DFT results

Al3 B1 N4 (P4̄3m) | DFT (PBEsol) | unit cell volume (8 atoms) 73.86 Å³ | volume per atom 9.233 Å³